First-principles data

Compound; Symmetry; Method; Result
VCrB₄; Pmmm, no. 47; r²SCAN; "volume of the unit cell 46.74 Å³; number of formula units Z 1; volume per atom 7.790 Å³"
YbTe3O8; P-1; r²SCAN; "volume of the unit cell (24 atoms) 322.6 Å³; volume per atom 13.44 Å³"
Ru₂CuZn₉; P4/mmm, no. 123; r²SCAN; volume of the unit cell (12 atoms) 160.3 Å³
Sc₃Mg₄Al; Immm, no. 71; r²SCAN; "volume of the unit cell (Z = 2) 350.2 Å³; volume per atom 21.89 Å³"